Q: What does r²SCAN+rVV10 give for tetragonal Y3BiO4Br4 [#99]?
A: The volume of the conventional unit cell (12 atoms) is 243.2 Å³.

Task: estimate the DFT-PBEsol result for orthorhombic Cr2CuN [#59].
Answer: cell volume V (8 atoms) 79.23 Å³

Q: What does DFT-PBE give for orthorhombic KCaH3 [#62]?
A: The unit-cell volume is 355.6 Å³ and the number of formula units Z is 4.

Task: estimate the DFT-r2SCAN result for tetragonal Mo2WB2 [#127].
Answer: volume of the unit cell (10 atoms) 114.1 Å³

Task: estimate the DFT-r2SCAN result for cubic TiCo4Cu [#216] (remark: doubtful).
Answer: volume of the unit cell 288.0 Å³, number of formula units Z 4 and volume per atom 12.00 Å³

Task: estimate the DFT-PBEsol result for tetragonal ScAg2 [#139].
Answer: unit cell volume (Z = 2) 108.1 Å³

Task: estimate the DFT-r2SCAN result for hexagonal CuAg2Zn3 [#189].
Answer: unit-cell volume 262.6 Å³, number of atoms in the cell 18 and volume per atom 14.59 Å³

Task: estimate the DFT-r2SCAN result for tetragonal Sc5RuAg4 [#123].
Answer: volume of the unit cell 191.3 Å³ and number of formula units Z 1

Q: What does DFT-PBEsol give for Pt6AgAuZn4 [I4/mmm]?
A: The unit cell volume (24 atoms) is 350.0 Å³.

Task: estimate the DFT-r2SCAN result for rhombohedral ScHfN2 [#166].
Answer: unit-cell volume (hexagonal axes) 137.6 Å³ and number of formula units Z 3

Q: What does DFT-r2SCAN give for monoclinic ZrV6Fe2 [#12]?
A: The cell volume is 240.1 Å³, the number of formula units Z is 2 and the volume per atom is 13.34 Å³.

Q: What does PET-OMAD-S (machine-learned potential) give for rhombohedral LuAlB2O6 [#148]?
A: The volume of the conventional unit cell (hexagonal axes) is 289.0 Å³, the number of formula units Z is 3 and the volume per atom is 9.633 Å³.

Q: What does DFT-r2SCAN give for rhombohedral TaAlW5Mo [#160]?
A: The unit cell volume (hexagonal axes, 24 atoms) is 384.1 Å³ and the volume per atom is 16.00 Å³.

Q: What does r²SCAN+rVV10 give for trigonal Ra(PF6)2 [#164]?
A: The cell volume V is 206.2 Å³ and the number of atoms in the cell is 15.

Q: What does DFT-r2SCAN give for hexagonal Pr3Tm3AuBi2 [#189]?
A: The cell volume V (Z = 1) is 269.7 Å³.

Q: What does DFT-r2SCAN give for TiNi8 [I4/mmm]?
A: The unit cell volume is 196.3 Å³ and the number of formula units Z is 2.